Calculated properties

When SbSiTe3 (R-3, no. 148) is calculated with r2SCAN+rVV10, the Sb 5s orbital occupancy per atom is 2.0, the Sb 5s-band center vs. VBM (occupied states) is -8.98 eV, the Sb 5p orbital occupancy per atom is 2.7, the Si 3p orbital occupancy per atom is 2.6, the Te 5s orbital occupancy per atom is 1.8 and the Te 5s-band center vs. VBM (occupied states) is -11.36 eV.

We ran r2SCAN+rVV10 on YInS3 (P21/m) and found that its Y 4d orbital occupancy per atom is 1.7, its In 5s orbital occupancy per atom is 0.9, its In 5s-band center vs. VBM (occupied states) is -5.99 eV, its In 5p orbital occupancy per atom is 1.5, its S 3p orbital occupancy per atom is 4.7 and its S 3p-band center vs. VBM (occupied states) is -1.63 eV.

We ran r2SCAN+rVV10 on monoclinic TlTe$_2$S$_4$ (C2) and found that its S 3p orbital occupancy per atom is 4.5 and its S 3p-band center vs. VBM (occupied states) is -2.52 eV.

When Zr5BiAs2 (I4/mcm) is calculated with r2SCAN meta-GGA, the As 4s orbital occupancy per atom is 1.5, the occupied As 4s band centre relative to E$_F$ is -11.84 eV, the As 4p orbital occupancy per atom is 3.6 and the occupied As 4p band centre relative to E$_F$ is -4.04 eV.

When triclinic C$_6$H$_{11}$NO$_2$ (P$\bar{1}$) is calculated with r2SCAN+rVV10, the C 2p orbital occupancy per atom is 2.7, the C 2p-band center vs. VBM (occupied states) is -4.24 eV, the H 1s orbital occupancy per atom is 0.6, the H 1s-band center vs. VBM (occupied states) is -5.01 eV, the O 2p orbital occupancy per atom is 4.7 and the O 2p-band center vs. VBM (occupied states) is -2.35 eV.

When monoclinic AuLa$_4$C (C2/c) is calculated with r2SCAN meta-GGA, the La 5d orbital occupancy per atom is 2.1, the La 4f orbital occupancy per atom is 0.2, the occupied La 4f band centre relative to E$_F$ is -1.50 eV, the Au 5d orbital occupancy per atom is 9.5, the occupied Au 5d band centre relative to E$_F$ is -4.93 eV and the C 2p orbital occupancy per atom is 3.0.

We ran r2SCAN meta-GGA on tetragonal AlAu$_2$Sc$_3$ (P4/mmm) and found that its Sc 3d orbital occupancy per atom is 1.9, its occupied Sc 3d band centre relative to E$_F$ is -2.23 eV, its Au 5d orbital occupancy per atom is 9.6, its occupied Au 5d band centre relative to E$_F$ is -5.23 eV, its Al 3p orbital occupancy per atom is 2.6 and its occupied Al 3p band centre relative to E$_F$ is -2.55 eV.

When tetragonal Pt$_2$ThGe$_2$ (P4/nmm) is calculated with r2SCAN meta-GGA, the Ge 4s orbital occupancy per atom is 1.4, the occupied Ge 4s band centre relative to E$_F$ is -9.44 eV, the Ge 4p orbital occupancy per atom is 2.8 and the occupied Ge 4p band centre relative to E$_F$ is -4.04 eV.

When tetragonal ordered YGa$_{0.2}$Al$_{0.8}$ (P4/mmm) is calculated with r2SCAN meta-GGA, the Y 4d orbital occupancy per atom is 2.2, the occupied Y 4d band centre relative to E$_F$ is -2.19 eV, the Ga 4s orbital occupancy per atom is 1.2, the occupied Ga 4s band centre relative to E$_F$ is -6.55 eV, the Ga 4p orbital occupancy per atom is 2.2 and the occupied Ga 4p band centre relative to E$_F$ is -2.22 eV.

When tetragonal CuBaSeF (P4/nmm) is calculated with r2SCAN meta-GGA, the Ba 5p orbital occupancy per atom is 6.0, the Ba 5p-band center vs. VBM (occupied states) is -13.08 eV, the Cu 3d orbital occupancy per atom is 9.8, the Cu 3d-band center vs. VBM (occupied states) is -1.91 eV, the Se 4p orbital occupancy per atom is 5.1 and the Se 4p-band center vs. VBM (occupied states) is -3.37 eV.

We ran r2SCAN meta-GGA on TaPt6Cu5 (Cmmm) and found that its Ta 5d orbital occupancy per atom is 3.8, its occupied Ta 5d band centre relative to E$_F$ is -4.18 eV, its Pt 5d orbital occupancy per atom is 9.1, its occupied Pt 5d band centre relative to E$_F$ is -3.59 eV, its Cu 3d orbital occupancy per atom is 9.7 and its occupied Cu 3d band centre relative to E$_F$ is -2.58 eV.

We ran r2SCAN meta-GGA on rhombohedral ScY$_3$Sr$_3$S$_8$ (R$\bar{3}$m) and found that its Y 4d orbital occupancy per atom is 1.9, its Sc 3d orbital occupancy per atom is 1.6, its S 3p orbital occupancy per atom is 5.0 and its occupied S 3p band centre relative to E$_F$ is -4.57 eV.